First-principles data

Formula, Space group, Method, Remark, Result
K3Cr2P3S12, P21/c, PBE0, it relaxed far from the starting structure; in its own antiferromagnetic order, total magnetic moment 0.00 μB/formula unit
Na2CoO2, Pnma, DFT (r2SCAN), -, magnetic moment 0.00 μB/formula unit
Nb2MnRu3, P4/mmm, PBEsol+SOC, another spin order may be lower, net moment 4.30 μB per formula unit
Mn(N3)2, P-3m1, DFT-PBE, -, net magnetic moment 0.00 μB per formula unit
Rb31Ga(BF4)2Br24Cl6, Cmm2, r²SCAN+rVV10, -, magnetic moment 0.00 μB per formula unit
Na3TaBr2F6, P-3, r²SCAN+rVV10, -, total spin moment 0.00 μB/formula unit
Al3Mo8N16, R-3m, DFT (r2SCAN), -, magnetic moment 0.00 μB per formula unit
MgV4Co5, P4/mmm, DFT-PBEsol, doubtful; another spin order may be lower, magnetic moment 6.36 μB/formula unit
CsFeTe2, C2/c, DFT-PBE, -, net moment per formula unit 0.00 μB
Mg4ZnSe5, R3m, DFT (r2SCAN), -, total spin moment 0.00 μB per formula unit
PdAs2O6, P-31m, DFT (r2SCAN), -, magnetic moment 0.00 μB/formula unit
Sr3Ge2O7, I4/mmm, DFT (r2SCAN), -, magnetic moment 0.00 μB/formula unit
NiAs-type CuSn, P63/mmc, r²SCAN+rVV10, -, magnetic moment 0.00 μB/formula unit
W2Ti3C5, P-6m2, OFR2, another spin order may be lower, total spin moment 0.72 μB/formula unit
CuZnGa4, P4/mmm, DFT (r2SCAN), -, net magnetic moment per formula unit 0.00 μB
TiO2, C2, DFT (r2SCAN), -, net magnetic moment per formula unit 0.00 μB
CoTi2O5, Cmcm, hybrid DFT (HSE06), -, magnetic moment per formula unit 0.00 μB
YPd, Pnma, DFT (r2SCAN), -, total magnetic moment 0.00 μB per formula unit
MnCoGe, P63/mmc, DFT (LDA), -, net moment 2.64 μB/formula unit
Ba3TaTe5, P-62m, r²SCAN+rVV10, -, magnetic moment 1.00 μB per formula unit
Ta3MnFe2, P4/mmm, DFT (r2SCAN), doubtful, total magnetic moment 1.90 μB per formula unit
K2PuCl6, C2/m, DFT (r2SCAN), -, net magnetic moment 4.00 μB/formula unit
SrCuCo2F8, Cmmm, PBEsol+SOC, other calculations of this phase find no net moment, magnetic moment per formula unit 6.98 μB
FeRh2S4, P-1, GAM, -, net moment per formula unit 0.00 μB
Ca3PbTi4O12, Pm, r²SCAN+rVV10, -, net moment 0.00 μB/formula unit
YIn7N8, Cm, DFT (r2SCAN), -, total spin moment 0.00 μB/formula unit
FeGeOSe, Pca21, vdW-DF-cx, not the ground state, net magnetic moment 4.0 μB/formula unit
KTa2RuTe3, Pm, vdW-DF3-opt2, -, net moment 0.00 μB per formula unit
AlNO4, C2, r²SCAN+rVV10, -, total magnetic moment 0.00 μB per formula unit
CrZnSbTe, R3m, DFT (r2SCAN), the magnetic order is undecided, net moment 0.00 μB/formula unit
MoPoTe, Pnma, DFT (r2SCAN), -, total magnetic moment 0.00 μB/formula unit
Y8GeSi7O28, Cm, r²SCAN0, -, net magnetic moment per formula unit 0.00 μB